Within r²SCAN, PdSrBaO₃ [Imm2, #44] is found to have a unit-cell volume (12 atoms) of 195.7 Å³ and a volume per atom of 16.31 Å³. Al₂Ga₄P₃As₃ [Pm, #6] was studied in GGA-PBEsol, where its unit cell volume equals 257.2 Å³, its number of atoms in the cell equals 12 and its volume per atom equals 21.43 Å³. Within PBE0, matlockite (PbClF) [P4/nmm] is found to have a unit cell volume of 123.9 Å³ and a number of atoms in the cell of 6. half-Heusler NbIrGe [F-43m] was studied in r²SCAN, where its volume of the conventional unit cell (Z = 4) equals 214.6 Å³ and its volume per atom equals 17.88 Å³. Within HISS+SOC, Au₄ScHfMg₂Sr₂ [C222, #21] is found to have a cell volume (Z = 2) of 487.4 Å³. HfSnSi₂O₈ [Imm2, #44] was studied in r²SCAN, where its conventional cell volume (24 atoms) equals 241.2 Å³. Within r²SCAN, CaMgRb₂F₆ [Fm3̄m, #225] is found to have a cell volume (Z = 4) of 609.7 Å³. Within PET-MAD-S 1.6 (machine-learned potential), BeZnSi₂As₄ [I4̄, #82] is found to have a unit cell volume of 323.6 Å³, a number of formula units Z of 2 and a volume per atom of 20.22 Å³. Pt₂TiZrSi₂ [P4̄m2, #115] was studied in PET-OMat-S (machine-learned potential), where its volume of the conventional unit cell equals 108.7 Å³, its number of formula units Z equals 1 and its volume per atom equals 18.12 Å³. CaSr₂Se₃ [P3̄m1, #164] was studied in HSE, where its cell volume equals 175.5 Å³ and its number of atoms in the cell equals 6. Within vdW-DF2, GaPdLi₂ [F4̄3m, #216] is found to have a cell volume V (Z = 4) of 249.3 Å³. AlB2-type titanium diboride was studied in GGA-PBE, where its unit cell volume equals 25.68 Å³ and its number of formula units Z equals 1.